Simulation summary

formula & functional & remark & refr. index & linear birefringence & expt. \\
\hline
CsCl-type caesium iodide & DFT-LDA & of the electrons alone, at long wavelengths & 1.93 & 0.000 & refractive index 1.74 \\
green phase Gd-211 & GGA-PBE & of the electrons alone, at long wavelengths & 2.59 & 0.476 & - \\